Simulation summary

We ran r²SCAN on intermetallic Sc4RhPdGa2 in R-3m and found that its energy above hull is 38 meV/atom, its cohesive energy is 4.72 eV/atom, its states at Fermi level is 0.54 per eV per atom, its unenhanced Sommerfeld coefficient is 10.24 mJ/(mol K²) and its density is 6.08 g/cm³.
When intermetallic Y3IrPd2In3 in P-62m is calculated with r²SCAN, the energy above hull is 24 meV/atom, the cohesive energy is 4.73 eV/atom, the states at Fermi level is 0.72 per eV per atom, the unenhanced Sommerfeld coefficient is 15.30 mJ/(mol K²), the density is 8.63 g/cm³ and the formation energy with spin-orbit coupling is -0.848 eV/atom.
When Zr2Nb3Si4 (zirconium niobium silicide) in P21/c is calculated with r²SCAN, the energy above hull is 0.0 meV/atom, the cohesive energy is 6.41 eV/atom, the states at Fermi level is 0.32 per eV per atom, the unenhanced Sommerfeld coefficient is 6.84 mJ/(mol K²) and the density is 6.34 g/cm³.
When MnSe2 (manganese selenide) in Cmce is calculated with r2SCAN+rVV10, the energy above hull is 7 meV/atom, the cohesive energy is 3.63 eV/atom, the states at Fermi level is 0.26 per eV per atom, the unenhanced Sommerfeld coefficient is 1.86 mJ/(mol K²) and the density is 5.50 g/cm³.